| Compound | Symmetry | Method | Cell volume V (Z = 2) [Å³] |
|---|---|---|---|
| FeLiO8S2 | C2/m | PET-OMat-S (machine-learned potential) | 293.3 |